Within DFT-r2SCAN, Cs2PdI6 (space group Fm-3m) is found to have a volume of the conventional unit cell of 1530 Å³, a number of atoms in the cell of 36 and a volume per atom of 42.50 Å³. Within DFT-r2SCAN, Ca2Sb (space group I4/mmm, #139) is found to have a conventional cell volume of 379.3 Å³ and a number of formula units Z of 4. Ru3PtNiAl5 (space group P4mm, #99) was studied in DFT-PBEsol, where its cell volume V equals 131.0 Å³ and its number of formula units Z equals 1. Within DFT-PBEsol, sulphur (S) (space group P3_121, #152) is found to have a unit cell volume (3 atoms) of 74.74 Å³. Within DFT-r2SCAN, Sc6O (space group P-31m, #162) is found to have a unit cell volume (Z = 1) of 146.3 Å³. Within DFT-HSE06, C4H6N10 (space group P2_1/c, #14) is found to have a unit cell volume of 1014 Å³ and a number of atoms in the cell of 80. Within r²SCAN+rVV10, CuHg (space group Pm-3m, #221) is found to have a cell volume (2 atoms) of 31.68 Å³ and a volume per atom of 15.84 Å³. Ag2SiO3 (space group P212121) was studied in MACE-MPA-0+D3(BJ) (machine-learned potential), where its conventional cell volume equals 327.2 Å³ and its number of formula units Z equals 4. Hf2Sn3S2Se8 (space group P3m1, #156) was studied in SevenNet-l3i5+D3(BJ) (machine-learned potential), where its unit-cell volume (15 atoms) equals 373.6 Å³. ordered In0.5Al0.5N (space group R3m, #160) was studied in DFT-PBEsol, where its unit cell volume (hexagonal axes, 12 atoms) equals 154.7 Å³. Within DFT-r2SCAN, TiCo2Cu (space group Fm-3m) is found to have a unit cell volume (16 atoms) of 194.2 Å³. Within r²SCAN+rVV10, ScAlO3 (space group R3c) is found to have a cell volume (hexagonal axes) of 290.7 Å³, a number of formula units Z of 6 and a volume per atom of 9.690 Å³. HfGe2 (space group Cmcm) was studied in optB88-vdW, where its unit cell volume (Z = 4) equals 223.7 Å³. Within DFT-PBEsol, CsVSe3 (space group C222_1, #20) is found to have a cell volume of 546.4 Å³ and a number of formula units Z of 4. Within DFT-r2SCAN, CsPt2B2 (space group C2/m, #12) is found to have a unit cell volume (10 atoms) of 224.2 Å³ and a volume per atom of 22.42 Å³. Within DFT-r2SCAN, Mg4Au2In (space group R-3m, #166) is found to have a cell volume (hexagonal axes, 21 atoms) of 424.8 Å³.